First-principles data

According to PBEsol+DMFT, Hf4FeAl2O in P-3m1 has a coefficient of the T-linear term in the electronic heat capacity of 14.344 mJ/(mol K²). According to r²SCAN, BaSrGa<sub>2</sub>Ge<sub>2</sub> in P-3m1, #164 has an E above hull of 6 meV per atom, an E<sub>coh</sub> of 3.52 eV atom⁻¹, a DOS at E<sub>F</sub> of 0.38 per eV per atom, a bare electronic specific heat coefficient γ of 5.34 mJ/(mol K²) and a mass per unit volume of 5.35 g cm⁻³. According to PBEsol+DMFT, CaAuNiGe<sub>2</sub> in I-4m2, #119 has a coefficient of the T-linear term in the electronic heat capacity of 7.675 mJ/(mol K²). According to r²SCAN, Sr4SnSi3 in Pmm2 has an E above hull of 32 meV per atom, an E<sub>coh</sub> of 3.63 eV atom⁻¹, a DOS at E<sub>F</sub> of 0.32 per eV per atom, a bare electronic specific heat coefficient γ of 6.08 mJ/(mol K²), a mass per unit volume of 3.89 g cm⁻³ and a formation enthalpy with spin-orbit coupling of -0.578 eV atom⁻¹.